r²SCAN run on YGaAl (C2/m) finished: bulk modulus B = 81 GPa